Ni₂FeNb (space group I4/mmm) was studied in r2SCAN, where its field gradient Vzz (Nb) equals 1.61 ×10²¹ V/m², its field gradient's asymmetry (Nb) equals 0.00, its quadrupole coupling size (Nb) equals 12.5 MHz, its highest NQR line (Nb) equals 2.08 MHz, its field gradient Vzz (Fe) equals 2.07 ×10²¹ V/m² and its field gradient's asymmetry (Fe) equals 0.00.
GaZn₄Y₅ (space group P4/mmm) was studied in r2SCAN, where its plasma frequency equals 3.61 eV, its rms Fermi velocity equals 3.73 ×10⁵ m/s, its resistivity times mean free path equals 16.3 ×10⁻¹⁶ Ω m², its lowest plasma frequency equals 3.01 eV, its highest plasma frequency equals 3.87 eV and its resistivity times mean free path along best axis equals 14.2 ×10⁻¹⁶ Ω m².
Within r2SCAN+rVV10, P-4m2 InGaP2(100) [zincblende (110)] on Fd-3m Ge(110) is found to have a work of separation of 2.22 J/m², a shortest distance across of 2.35 Å and an interface dipole of 0.08 eV.
Within r2SCAN with HSE06 band edges, Au₅Sn/GaAs(001) (remark: this method failed its lab check) is found to have an electron barrier of 0.79 eV and a hole barrier of 0.44 eV.
Within r2SCAN with HSE06 band edges, N on O's site in scheelite-type BaWO4 (space group I41/a) is found to have a unpaired electrons (charge +3) of 0.00, a unpaired electrons (charge +2) of 1, a unpaired electrons (charge 0) of 1 and a unpaired electrons (charge -1) of 0.00.
Within r2SCAN, Al₃MoHf₂ (space group R3̄m) is found to have a nearest neighbours (Al–Al) of 2.63 Å, a nearest neighbours (Mo–Al) of 2.66 Å and a nearest neighbours (Hf–Al) of 3.08 Å.
Within r2SCAN+rVV10, Co2Ga2Se5 (space group P-3m1) (remark: doubtful) is found to have a density of states within about 0.2 eV of the Fermi level of 0.208 states/eV per atom.
Ga₁₂PdY₄ (space group Im3̄m) was studied in r2SCAN, where its lattice constant a equals 8.580 Å.
AuZrSc (space group Pnma) was studied in r2SCAN, where its unscreened plasma energy of free electrons equals 1.14 eV, its least unscreened plasma energy over polarisations equals 0.99 eV, its lowest plasmon equals 4.99 eV, its width of clear window above plasmon equals 0.00 eV, its sunlight absorbed by an opaque piece equals 46 % and its daylight through a 10 nm film equals 27 %.
Sn₂CuAuPt₄ (space group Amm2) (keeping the Ni₄AuCuSn₂ lattice) was studied in PBEsol, where its electron-phonon coupling constant λ equals 0.285 and its electrons' mean free path at 300 K equals 12.86 nm.
Within r2SCAN+rVV10, MnGdKS₃ (space group Cmcm) is found to have a quadrupole coupling size (Gd) of 306 MHz, a highest NQR line (Gd) of 158 MHz, a field gradient Vzz (Mn) of -3.67 ×10²¹ V/m², a field gradient's asymmetry (Mn) of 0.19, a quadrupole coupling size (Mn) of 29.3 MHz and a highest NQR line (Mn) of 8.72 MHz.
BrCl (space group Cmcm) was studied in r2SCAN with spin–orbit coupling, where its undoped Seebeck coefficient (a, 900 K) equals 691 μV/K, its undoped Seebeck coefficient (b, 900 K) equals -730 μV/K and its undoped Seebeck coefficient (c, 900 K) equals 454 μV/K.